DFT results

compound & symmetry & case & theory & remark & result \\
\hline
rhombohedral B6 Fe2 Pr5 & No. 166 & - & r2SCAN+DMFT at 600 K with a fixed double counting, paramagnetic & 4f levels left out; 4f moments left out & DMFT-calculated electronic gap of the paramagnet 0.0 eV; mass enhancement m*/m from DFT+DMFT 1.21; instantaneous local moment from dynamical mean-field theory 1.8 μ_B; long-lived local magnetic moment (DMFT) 0.38 μ_B \\
Hf2GaN & P63/mmc & - & DFT-r2SCAN & - & second-order elastic constant C11 316 GPa; second-order elastic constant C12 91.5 GPa; second-order elastic constant C13 111 GPa; second-order elastic constant C33 284 GPa; second-order elastic constant C44 125 GPa \\
orthorhombic Si4 Ta3 Ti3 & No. 38 & (001)-oriented surface, terminated by Si over Ti & DFT-r2SCAN & - & work function 4.48 eV \\
triclinic N1 Rh1 Zr6 & No. 2 & - & DFT-r2SCAN & - & ρλ figure of merit along the worst transport axis 30.9 ×10⁻¹⁶ Ω m² \\
tetragonal Cr1 In1 Pd14 & No. 123 & - & DFT-r2SCAN & - & net magnetic moment μ 0.16 μ_B/atom \\
orthorhombic In3 Ni1 Sr1 & No. 62 & - & DFT-r2SCAN & - & Vzz at the Sr nucleus 3.01 ×10²¹ V/m²; EFG asymmetry parameter η at the Sr site 0.86; absolute value of the nuclear quadrupole coupling constant of strontium 22.2 MHz; highest nuclear quadrupole resonance frequency of strontium 3.46 MHz; Vzz at the Ni nucleus 1.64 ×10²¹ V/m²; EFG asymmetry parameter η at the Ni site 0.09 \\
rhombohedral Mo2 V2 W1 & No. 166 & - & DFT-r2SCAN & - & a-axis resistivity at room temperature 6.9 uOhm cm; c-axis resistivity at room temperature 8.4 uOhm cm \\
melt-quenched amorphous Hf22Al18.8O33.2N26 & - & - & DFT-r2SCAN & a learned potential made the glass & low-frequency dielectric constant 17.769 \\
orthorhombic B4 Rh1 Y1 & No. 55 & (100)-oriented surface, terminated by B over B and YRhB & DFT-r2SCAN & - & work function 4.61 eV \\
TiNb4 & C2/m & - & DFT (LDA) & - & DOS within ~0.2 eV of EF 1.501 states/eV per atom \\
RuRhAlSi & F-43m & (110) surface, 4.2 Å film & DFT-HSE06 & - & work function 4.75 eV \\
Hf6FeGa2 & P-62m & - & DFT-r2SCAN & - & g(EF) 1.00 per eV per atom \\